Computed values

According to r²SCAN, BaSnS3 (Pnma) has a volume of the unit cell (20 atoms) of 497.8 Å³ and a volume per atom of 24.89 Å³.
At the r2SCAN+SOC level, LaCoIr (Imma) shows a volume of the unit cell of 209.3 Å³ and a number of formula units Z of 4.
At the HSE06 level, Ag2ZnGeSeS3 (Cm) shows a volume of the unit cell (Z = 2) of 360.7 Å³.
According to HSE06, La2OSe2 (P21/c) has a volume of the unit cell of 492.2 Å³ and a number of formula units Z of 4.